ordered Cr<sub>2</sub>Sn<sub>0.5</sub>Ge<sub>0.5</sub>C (P-6m2) by r2SCAN -> principal component of the electric field gradient at the carbon site 0.16 ×10²¹ V/m², EFG asymmetry (C) 0.00
CrMnSc (Amm2) by r2SCAN -> charge-current spin polarization P<sub>j</sub> (majority spin positive) 0.00 %, lowest intraband plasma frequency over all polarization directions 1.01 eV, largest plasma energy ħω_p along any direction 1.11 eV, bulk resistivity times mean free path, ρ<sub>0λ</sub> 48.7 10⁻¹⁶ Ω m², minimum ρλ over the transport axes 46.7 10⁻¹⁶ Ω m², ρ × λ (worst-case axis) 51.9 10⁻¹⁶ Ω m²
lutetium pyrogermanate (P-1), Ge vacancy, on the 2i (0.3, 0.33, 0.73) site by r2SCAN with HSE06 band edges (remark: further charges may be stable) -> ZPL (e⁻ capture at q = 0) 2.73 eV, classical barrier for nonradiative electron capture in the 0 charge state 0.01 eV
Ta2Nb3Pd (Cmmm) by HSE06 -> Debye temperature from elastic wave velocities 265.8 K
ClI<sub>3</sub>Th (C2/m) by r2SCAN+rVV10 -> hole eff. mass (6° from [10−1]) 0.85 m_e, b-axis hole effective mass 0.95 m_e, hole eff. mass (16° from [101]) 6.8 m_e
Eu<sub>3</sub>InO (Pm-3m) by r2SCAN -> compression modulus 50 GPa
Co<sub>4</sub>Cu<sub>3</sub> (I4/mmm), -1% [100] uniaxial strain by PBEsol+DMFT -> maximum long-time d-shell magnetic moment in the paramagnetic phase 0.835 Bohr magnetons, largest instantaneous d-shell magnetic moment 1.610 Bohr magnetons, effective mass enhancement 2.367
BiInPt<sub>2</sub> (P-6m2) by r2SCAN (remark: metallic, and in good metals electrons carry most of the heat) -> K/μ 3.16, compressional wave velocity 3.61 km/s, shear wave velocity 1.70 km/s, mean acoustic wave velocity 1.91 km/s, characteristic Debye temperature Θ 205 K, amorphous limit of the lattice thermal conductivity 0.50 W/(m·K)
I4/mmm HfH2(101) on R-3m Bi(0001) by r2SCAN+rVV10 -> work of separation W<sub>sep</sub> 0.80 J m⁻², shortest nearest-neighbour distance across the interface 2.65 Å, ΔΦ (HfH<sub>2</sub> relative to Bi) -0.40 eV
ScFe2P2 (I4/mmm) by r2SCAN -> Sc-3d N(E<sub>F</sub>) per eV per Sc atom 0.48, Fe-3d N(E<sub>F</sub>) per eV per Fe atom 0.68, P-3p N(E<sub>F</sub>) per eV per P atom 0.10
La<sub>3</sub>Pd<sub>12</sub>Y (P4/mmm) by r2SCAN -> lanthanum 5d occupation number per atom 2.2, centroid of the occupied La 5d PDOS (E<sub>F</sub> = 0) -2.97 eV, lanthanum 4f occupation number per atom 0.3, centroid of the occupied La 4f PDOS (E<sub>F</sub> = 0) -2.45 eV, yttrium 4d occupation number per atom 1.9, centroid of the occupied Y 4d PDOS (E<sub>F</sub> = 0) -2.81 eV
Sr2Pt2Al (C2/c) by r2SCAN -> average Bader charge of Sr 1.33 e, average Bader charge of Pt -1.95 e, average Bader charge of Al 1.24 e
layered double perovskite CuLa<sub>2</sub>O<sub>6</sub>Sn, 600 K by r2SCAN -> phonon thermal conductivity (κ<sub>ph</sub>) 1.8 W/(m·K), lattice thermal conductivity without isotope scattering 1.8 W/(m·K), κ<sub>L</sub> at 100 nm grain size 1.6 W/(m·K), lattice thermal diffusivity 0.59 mm²/s, ρc_v 3.01 MJ/(m³ K), heat-capacity-weighted anharmonic linewidth-to-frequency ratio in percent 6.1
Ge2Si3C3 (Pm) by PBEsol -> lowest optical phonon frequency at Γ (imaginary shown as negative) 112.0 cm-1
AuInLa<sub>2</sub>Te<sub>5</sub> (Cmc2<sub>1</sub>) by HSE06 -> theoretical direct band gap 0.83 eV, theoretical electronic band gap E<sub>g</sub> with SOC included 0.60 eV, theoretical minimum direct band gap with spin-orbit coupling 0.60 eV
Pt<sub>8</sub>V<sub>2</sub>W (C2/m) by r2SCAN -> average Bader charge of V 1.35 e, average Bader charge of W 1.43 e, average Bader charge of Pt -0.52 e
chromium tantalate (I4<sub>1</sub>md), 600 K by r2SCAN+U -> wavenumber below which vibrational modes carry 50% of the heat current 74 cm-1, wavenumber below which vibrational modes carry 90% of the heat current 246 cm-1
plutonium tetrabromide (C2/m) by r2SCAN+rVV10 -> Pu magnetic moment 4.03 Bohr magnetons
Sr4ZnRe2O12 (R-3m) by GW (G₀W₀@r2SCAN) -> theoretical direct band gap 3.72 eV, Z<sub>VBM</sub> 0.73, Z(CBM) 0.78, theoretical electronic band gap E<sub>g</sub> with SOC included 3.65 eV, theoretical minimum direct band gap with spin-orbit coupling 3.65 eV
diamond cubic Si (Fd-3m), C on Si's site next to P on Si's site by HSE06 (remark: shallow levels aren't counted) -> highest stable charge state 1 e, minimum stable charge -1 e
ordered Mg<sub>0.75</sub>Zn<sub>0.25</sub>S (I-42m) by r2SCAN -> G 24 GPa, E 63 GPa
SrAg2F8 (I422) by r2SCAN -> G 11 GPa, E 30 GPa
H<sub>2</sub>Rb<sub>3</sub>Sb (P-1) by r2SCAN+rVV10 -> principal component of the electric field gradient at the antimony site 43.3 ×10²¹ V/m², EFG asymmetry (Sb) 0.06, absolute value of the nuclear quadrupole coupling constant of antimony 569 MHz, Sb NQR frequency ν<sub>NQR</sub> (highest line) 171 MHz
vacancy-ordered double perovskite rubidium hexabromopalladate (Fm-3m) by HSE06 -> theoretical direct band gap 1.32 eV, theoretical electronic band gap E<sub>g</sub> with SOC included 1.23 eV
tetragonal pentamolybdenum trisilicide (I4/mcm) by OFR2 -> heat of formation -0.38 eV per atom [lab value: formation enthalpy -67 kcal/mol (T1 tetragonal)]
ordered MgTe<sub>0.5</sub>Se<sub>0.5</sub> (P3m1), Se-site N by r2SCAN+rVV10 with HSE06 band edges (remark: further charges may be stable) -> trap level E<sub>t</sub> − E<sub>v</sub> (0/1-) 0.54 eV, trap depth E<sub>c</sub> − E<sub>t</sub> (0/1-) 2.12 eV
CaCuY (I4mm) by r2SCAN -> saturation magnetic polarisation J<sub>s</sub> 0.059 T, spin polarization at E<sub>F</sub> 13 %
NbO<sub>9</sub>Sr<sub>3</sub>V<sub>2</sub> (P2) by r2SCAN+U -> G 106 GPa, E 264 GPa, lateral contraction ratio ν 0.25, mass per unit volume 5.50 g/cm3, bulk modulus 173 GPa, universal anisotropy index (5G_V/G<sub>R</sub> + K<sub>V</sub>/K<sub>R</sub> − 6) 0.01
europium(II) chloride (Pnma), neutral native Cl interstitial, supercell size: 24 atoms, chemical potential limit: Eu-rich by PBEsol (remark: doubtful: the cells may differ in a second way, such as a distortion that only some of them made, so their differences needn't come from the stated change) -> formation energy E<sub>f</sub> 2.64 eV
AgInSe<sub>3</sub>Zn (Cm), small electron polaron by r2SCAN+rVV10 (remark: no self-trapped carrier was found) -> trapping energy E<sub>trap</sub> 0.00 eV
Ag<sub>2</sub>CuS<sub>3</sub>SeV (Cm) by r2SCAN -> compression modulus 29 GPa
dicobalt germanide (P4/nmm) by r2SCAN -> Re ε<sub>r</sub> at 633 nm wavelength -7.0, absorptive part ε<sub>2</sub> of the complex permittivity for 633 nm light 21